First-principles data

r2SCAN gives orthorhombic In$_{5}$Zn$_{3}$Ba$_{2}$ [Ibam] a total spin moment of 0.00 μB per formula unit.
r2SCAN predicts that monoclinic Pt$_{2}$Pd$_{2}$NiFe$_{4}$ [C2/m] has a magnetic moment of 14.72 μB/formula unit.
r2SCAN gives triclinic AuY$_{3}$O$_{6}$ [P$\bar{1}$] a net moment of 0.00 μB per formula unit.
HSE06 predicts that cubic MnSe [Fm$\bar{3}$m] (remark: other calculations of this phase find no net moment) has a total magnetic moment per formula unit of 4.94 μB.
vdW-DF3-opt2 predicts that tetragonal PtMn [P4/mmm] (remark: in its own antiferromagnetic order) has a net magnetic moment of 0.00 μB/formula unit.
r2SCAN+rVV10 predicts that monoclinic HgCs$_{2}$I$_{4}$ [P2$_{1}$/m] has a net magnetic moment per formula unit of 0.00 μB.
HSEsol gives tetragonal SnMg$_{4}$BaSb$_{2}$ [P4/mmm] a magnetic moment of 0.00 μB/formula unit.
PBE gives α-WSi$_{2}$ a net moment of 0.00 μB per formula unit.
r2SCAN+D4 gives rhombohedral AgSb$_{2}$Te$_{4}$ [R3m] a magnetic moment of 0.00 μB/formula unit.
PBE predicts that rhombohedral WHfC$_{2}$ [R$\bar{3}$m] has a net magnetic moment per formula unit of 0.00 μB.
LDA predicts that antiperovskite PdMn$_{3}$N (remark: not the ground state) has a total spin moment per formula unit of 6.85 μB.
r2SCAN predicts that orthorhombic V$_{2}$CaO$_{5}$ [Pmmn] has a net magnetic moment per formula unit of 0.00 μB.
AM05+SOC predicts that cubic Fe$_{4}$TiSc [F$\bar{4}$3m] (remark: doubtful) has a net magnetic moment per formula unit of 6.11 μB.
r2SCAN+U+rVV10 predicts that trigonal SnHfCoO$_{6}$ [P321] has a net moment per formula unit of 0.00 μB.
r2SCAN+rVV10 gives NiSe4 [I4/mmm] a net moment of 0.00 μB/formula unit.
r2SCAN gives SnReS2Se2 [Cm] (remark: another spin order may be lower) a total magnetic moment per formula unit of 1.38 μB.
r2SCAN gives NaLaMgH6 [P3m1] a net magnetic moment of 0.00 μB per formula unit.
r2SCAN+rVV10 gives tetragonal HgMgGe$_{2}$P$_{4}$ [I$\bar{4}$] a total spin moment per formula unit of 0.00 μB.
r2SCAN+U predicts that PbCo2V2O8 [I41cd] has a magnetic moment per formula unit of 0.00 μB.
vdW-DF-cx gives tetragonal Co$_{3}$Ir$_{2}$ [I4/mmm] (remark: another spin order may be lower) a net magnetic moment per formula unit of 3.25 μB.
r2SCAN gives tetragonal AuCoMn$_{4}$ [P4$_{2}$/mmc] a magnetic moment per formula unit of 0.00 μB.
r2SCAN gives Pd(BF4)F3 [P3m1] a total magnetic moment per formula unit of 0.00 μB.
r2SCAN gives NiRh3Si8 [Pm-3m] a net magnetic moment of 0.00 μB per formula unit.
r2SCAN gives rhombohedral CuRh$_{3}$Ca$_{2}$ [R$\bar{3}$m] a net moment of 0.00 μB per formula unit.
r2SCAN predicts that cubic PbNiLu [F$\bar{4}$3m] has a total spin moment of 0.00 μB/formula unit.
PBE predicts that trigonal V$_{5}$PbGe$_{6}$ [P3m1] (remark: doubtful: the cell's symmetry or starting geometry may have kept it from a lower structure; another spin order may be lower) has a total magnetic moment of 3.80 μB/formula unit.
HSE06 predicts that trigonal CrMnTiO$_{6}$ [P312] (remark: not the ground state) has a magnetic moment of 5.00 μB/formula unit.
PBE gives orthorhombic CrHfB$_{4}$ [Cmmm] a total spin moment of 0.00 μB per formula unit.
HSE06 predicts that MgCrO4 [Cmcm] has a total spin moment per formula unit of 0.00 μB.
PBEsol predicts that rhombohedral NbTiMg$_{2}$O$_{6}$ [R3] (remark: another spin order may be lower) has a magnetic moment per formula unit of 1.00 μB.
r2SCAN+D4 predicts that triclinic Li$_{2}$(H$_{2}$PO$_{4}$)$_{2}$·H$_{2}$O [P1] has a total magnetic moment of 0.00 μB/formula unit.
r2SCAN predicts that rhombohedral UTh$_{3}$O$_{8}$ [R$\bar{3}$m] has a magnetic moment of 2.00 μB per formula unit.